DFT results

HgGdRbTe3 [Cmcm, #63] was studied in r2SCAN+rVV10, where its energy above hull equals 0.0 meV/atom, its cohesive energy equals 3.38 eV/atom, its density equals 6.50 g/cm³ and its formation energy with spin-orbit coupling equals -1.158 eV/atom.

Ba3Ge2N2 [P21/m, #11] was studied in HSE06 with spin–orbit coupling, where its undoped conductivity over relaxation time (third, 300 K) equals 2.7 ×10¹⁸ per Ω m s, its undoped conductivity over relaxation time (third, 600 K) equals 2.7 ×10¹⁸ per Ω m s and its undoped conductivity over relaxation time (third, 900 K) equals 2.7 ×10¹⁸ per Ω m s.

Within MACE-MPA-0 (machine-learned potential), Ga3BN2P2 [P-4m2, #115] is found to have a lowest optical phonon at the zone centre (negative if imaginary) of 98.28 cm⁻¹.

Mg2SrGe [Pnma, #62] was studied in r2SCAN meta-GGA, where its density equals 3.33 g/cm³, its energy above competing phases equals 211 meV/atom, its cohesive energy equals 2.54 eV/atom and its states at Fermi level equals 0.60 per eV per atom.

Within r2SCAN shifted to the HSE06 gap, SrZrP2O8 [P-3m1, #164] is found to have a refractive index at long wavelengths of 1.69, an electronic permittivity of 2.85, a refractive index at 589 nm of 1.71, a birefringence at long wavelengths of 0.038, a birefringence at 589 nm of 0.039 and a Abbe number of 49.

Pt5Ni2Ta [Pbam, #55] was studied in r2SCAN meta-GGA, where its mean Bader charge (Ta) equals 1.79 e, its mean Bader charge (Ni) equals 0.27 e and its mean Bader charge (Pt) equals -0.47 e.

Within r2SCAN shifted to the HSE06 gap, OsLi2O4 [P-1, #2] is found to have a refractive index at long wavelengths of 2.39, an electronic permittivity of 5.70, a refractive index at 589 nm of 3.02, a birefringence at long wavelengths of 0.461, a birefringence at 589 nm of 1.408 and an onset of direct absorption at 1 per μm of 1.98 eV.

Within r2SCAN+rVV10 shifted to the HSE06 gap, MgTc2O8 [P-3m1] is found to have a refractive index at long wavelengths of 2.01, an electronic permittivity of 4.02, a refractive index at 589 nm of 2.08, a birefringence at long wavelengths of 0.034, a birefringence at 589 nm of 0.038 and a Abbe number of 20.

Within r2SCAN meta-GGA, a (001)-oriented surface of YVO4 (yttrium orthovanadate) [Cmcm, #63] (outermost layer a half layer of Y, subsurface O) is found to have a calculated gap at face of 3.70 eV.

Within r2SCAN+rVV10, Rb3Na2CuP2 [P63/mmc] is found to have an energy above hull of 18 meV/atom, a cohesive energy of 2.39 eV/atom and a density of 3.03 g/cm³.

C20H28Se4 [P-1] was studied in rVV10, where its formation energy equals -0.1 eV per atom.

Sn2Mg2Se3Te [Cm, #8] (-3% (100) biaxial strain) was studied in r2SCAN meta-GGA (remark: doubtful), where its mean electronic relative permittivity equals 15.19 and its long-wavelength refractive index (mean over directions) equals 3.897.

CdCs2BrCl3 [Immm, #71] was studied in r2SCAN+rVV10 shifted to the HSE06 gap, where its refractive index at 589 nm (along a) equals 1.73, its refractive index at 589 nm (along b) equals 1.76 and its refractive index at 589 nm (along c) equals 1.74.

AlCdSbTe [R3m, #160] was studied in G0W0 from r2SCAN (with r2SCAN's spin-orbit coupling added), where its calculated excess of the least direct gap over the band gap by G0W0 with spin-orbit coupling equals 0.00 eV.

The neutral Sc self-interstitial (Sc_{i}) in Ga3AuSc2 [P3m1, #156] (36 atoms/cell) was studied in r2SCAN meta-GGA, where its density of states within about 0.4 eV of the Fermi level equals 0.366 states/eV per atom.

A Sn-for-Ga substitution (SnGa) (next to 4 N) in AlGa2N2P [P3m1, #156] (1-in-8 replacement) was studied in HSE06 hybrid DFT, where its density of states within about 0.4 eV of the Fermi level equals 0.093 states/eV per atom.

Within r2SCAN+rVV10, cristobalite-like germanium diselenide [I-42d, #122] is found to have a calculated least direct gap of 2.17 eV. When GeSe2 (P21/c) is measured, the band gap is 2.5 eV (crystalline).

Within HSE06 hybrid DFT, MoH2F8 [Cmc21] is found to have a calculated least direct gap of 5.42 eV.

Within r2SCAN+rVV10, rhombohedral Al2O3(0001) deposited on BaSiF6(11-20) is found to have a work of separation of 0.904 J/m², a shortest distance across of 1.78 Å and an interface dipole of -1.36 eV.

Within DFT (PBEsol), FeSrBa2Se6 [I4/m, #87] is found to have a density of 5.281 g/cm³, a mean distance to the nearest neighbour of 2.739 Å, a lattice constant a of 6.820 Å, a lattice constant c of 12.06 Å and a mean distance from the Se site to its first shell of neighbours of 2.579 Å.

Within DFT (PBEsol), MoW3Nb [Fmm2, #42] (+2% axial strain in the [010] direction) is found to have a calculated band gap of 0.0 eV.

Within r2SCAN meta-GGA, the vacancy–H complex (V_{Ge}–H_{i}) in rutile germania [P42/mnm, #136] (remark: v_Ge–H_i can rearrange into a lower defect) is found to have a metastable transition level above valence band (-1/-2) of 0.45 eV.

Within r2SCAN meta-GGA, Nb3Hf2P2 [C2/m, #12] is found to have a states at Fermi level with spin-orbit coupling of 0.45 per eV per atom and a cohesive energy with spin-orbit coupling of 6.28 eV/atom.

TiPt5P [P4/mmm] was studied in DFT (PBEsol), where its lowest optical phonon at the zone centre (negative if imaginary) equals 72.13 cm⁻¹, its resistivity from phonons at 300 K (in the basal plane) equals 53.18 μΩ cm, its resistivity from phonons at 300 K (along c) equals 86.80 μΩ cm, its electron-phonon coupling constant λ equals 0.385 and its electrons' mean free path at 300 K equals 3.671 nm.

Within r2SCAN+rVV10, P4/nmm ZrS(001) on Cmcm InPO4(011) is found to have a shortest distance across of 2.13 Å and an interface dipole of -1.91 eV.

Within HSE06 hybrid DFT, HfAgRbF6 [P312, #149] is found to have a mean electron effective mass of 0.69 electron masses.

Within HSE06 hybrid DFT, Ga4AlP2BiSb2 [Cm] is found to have a volume of 26 Å³ per atom.

AgY2Se [Cmcm, #63] was studied in r2SCAN meta-GGA, where its colour CIELAB (L*) equals 72, its colour CIELAB (a*) equals 10, its colour CIELAB (b*) equals 21 and its colour CIELAB (C*) equals 23.

CrMo2WC4 [Imm2, #44] (ordering with Imm2 symmetry, 44% of pairs unlike) was studied in MACE-MPA-0 (machine-learned potential), where its formation energy equals 0.0 eV per atom.

Within r2SCAN meta-GGA, AuPd8Si2 [P1, #1] is found to have a plasma frequency of 3.97 eV, a rms Fermi velocity of 4.83 ×10⁵ m/s, a resistivity times mean free path of 15.8 ×10⁻¹⁶ Ω m², a lowest plasma frequency of 3.12 eV, a highest plasma frequency of 4.51 eV and a resistivity times mean free path along best axis of 12.6 ×10⁻¹⁶ Ω m².

CsGaS2-mC16 [C2/c] was studied in r2SCAN+rVV10, where its formation energy equals -1.3 eV per atom.

CuPdTi4 [P4/mmm, #123] was studied in r2SCAN meta-GGA, where its quadrupole coupling size (Cu) equals 25.3 MHz and its highest NQR line (Cu) equals 12.7 MHz.